Simulation summary

At the LDA level, orthorhombic Al₂LuO₆Y (space group Pmn2₁) shows a total spin moment per formula unit of 0.00 μB.
At the r2SCAN level, orthorhombic BMoRu (space group Pmma) shows a total moment μ_tot of 0.00 μB per formula unit.
At the HSE06 level, DyInSe2 (space group R-3m) (remark: another spin order may be lower) shows a net magnetic moment of 4.8 μB per formula unit.
At the r2SCAN level, monoclinic MnPd₄Sb (space group C2/m) shows a total magnetization per formula unit of 0.00 μB.
At the r2SCAN+rVV10 level, orthorhombic KNbO₆W (space group Ima2) shows a net moment per formula unit of 0.00 μB.
According to r2SCAN, trigonal Ge₂Na₂O₇Sn₂ (space group P3̄) has a magnetic moment of 0.00 μB/formula unit.
At the r2SCAN+rVV10 level, KAu8Ga14 (space group I4mm) shows a total magnetic moment per formula unit of 0.00 μB.
According to r2SCAN+U, monoclinic CrO₄Ta (space group P2/m) (remark: the magnetic order is undecided) has a total spin moment of 1.00 μB/formula unit.
At the r2SCAN+U level, trigonal BaF₉Mn₂Tl₃ (space group P3̄m1) shows a magnetic moment of 0.00 μB per formula unit.
According to r2SCAN, tetragonal In₂ReZr₃ (space group P4/mmm) has a total spin moment of 0.00 μB per formula unit.
According to PBEsol, rhombohedral CoRu (space group R3̄m) (remark: doubtful; another spin order may be lower) has a total moment μ_tot of 0.89 μB per formula unit.
According to r2SCAN, monoclinic AlI₅In₂ (space group C2/m) has a total magnetic moment of 0.00 μB/formula unit.
At the PBEsol level, rock-salt CTh shows a total magnetic moment of 0.00 μB per formula unit.
According to r2SCAN, hexagonal H₃O₃Pr (space group P6₃/m) (remark: 4f moments left out) has a magnetic moment per formula unit of 0.00 μB.
According to r2SCAN+rVV10, ScIrTe3 (space group R-3) has a magnetic moment per formula unit of 0.00 μB.
According to r2SCAN, KCdZrF7 (space group Cmcm) has a total magnetic moment of 0.00 μB per formula unit.